1. lithium orthotellurate [R-3, rhombohedral], electron carriers: HSE06 with spin–orbit coupling 900 K Seebeck coefficient when doped to 1e+18 carriers per cubic centimeter -569 μV/K, 900 K Seebeck coefficient when doped to 1e+19 carriers per cubic centimeter -372 μV/K, 900 K Seebeck coefficient when doped to 1e+20 carriers per cubic centimeter -185 μV/K
2. ErWO4Br [P-1]: DFT-r2SCAN (remark: 4f levels left out) ΔE_hull 0.0 meV per atom, density 6.70 g/cc, DFT+SOC formation energy -2.740 eV atom⁻¹
3. Rh4MnCr3 [I4/mmm, tetragonal]: DFT-r2SCAN volume scaling exponent of the magnetic moment 0.94, bulk modulus 181 GPa
4. Ba3Sc2F12 [P4/mbm]: DFT-r2SCAN Sc–F nearest-neighbor distance 2.05 angstrom, Ba–F nearest-neighbor distance 2.65 angstrom